Simulation summary

thallium barium titanium fluoride (Tl2BaTiF8) (space group P2/m, no. 10)
functional: DFT-r2SCAN
energy above the hull (EAH): 80 meV per atom
crystal binding energy relative to isolated atoms: 4.71 eV atom⁻¹
mass per unit volume: 5.59 g/cm^3
E_form (SOC): -3.183 eV atom⁻¹